First-principles data

PET-OMAD-S (machine-learned potential) predicts that orthorhombic Ga3Na4Ge in Pmm2, no. 25 has an average volume per atom of 25.7 Å3/atom.